trigonal TiNiAl2 [P3m1], (11-20) slab, 5.6 Å thick by r2SCAN → D(E) averaged from about 0.2 eV below to about 0.2 eV above E_F 0.636 states/eV per atom
triclinic C20H14BrClN2O2 [P-1] by r2SCAN+rVV10 → energy above hull (E_hull) 299 meV/atom, cohesive energy E_c 5.20 eV per atom, mass density 1.68 g/cc
monoclinic TiMn2Pt8 [C2/m] by r2SCAN → magnitude of m_s(Mn) with SOC 3.98 μ_B
V3GaC [Cmcm], (130) surface by r2SCAN → surface formation energy 2.21 J/m^2
Ba2Sr2Cd4Si3Ge [I4mm], on the lattice of Ba2Sr2Mg4Si3Ge by BLYP → D(E) averaged from about 0.4 eV below to about 0.4 eV above E_F 0.227 states/eV per atom
monoclinic SrHClF2 [P2_1/m] by r2SCAN → average Bader volume per Sr atom 16.9 Å3, average Bader volume per H atom 0.9 Å3, average Bader volume per Cl atom 27.6 Å3, average Bader volume per F atom 14.7 Å3
hexagonal Mg4Pt2InGa [P-6m2] by r2SCAN → Pt 5d electron count per atom (filled states) 9.2, platinum 5d band centre (filled states only, Fermi level at zero) -3.55 eV, In 5s electron count per atom (filled states) 1.4, indium 5s band centre (filled states only, Fermi level at zero) -6.08 eV, In 5p electron count per atom (filled states) 3.0, indium 5p band centre (filled states only, Fermi level at zero) -3.00 eV
Ni3Cu [Cmmm] by r2SCAN → R(450 nm) 64 %, R(550 nm) 67 %, R(633 nm) 69 %, R(650 nm) 69 %
triclinic C2H4CuN8O2 [P-1] by HSE06 → calculated E_g^dir 4.27 eV
La3Pd3Zn8 [Immm] by r2SCAN → elastic stiffness constant C11 122 GPa, elastic stiffness constant C12 63.5 GPa, elastic stiffness constant C13 67.5 GPa, elastic stiffness constant C22 109 GPa, elastic stiffness constant C23 57.6 GPa, elastic stiffness constant C33 122 GPa
Mn2GaN [P63/mmc] by r2SCAN → unscreened Drude plasma energy 3.00 eV, lowest bulk plasmon energy 13.12 eV, plasmonic figure of merit −ε′/ε″ at 633 nm 0.02, solar-weighted absorptance of an optically thick sample 42 %, visible transmittance T_vis at a film thickness of 10 nm 25 %, interband ε_2 averaged over 800–2500 nm 38
film of orthorhombic SnS(100) on monoclinic Ba3As14(010) by r2SCAN+rVV10 with HSE06 band edges → VBO (SnS − Ba3As14) 0.75 eV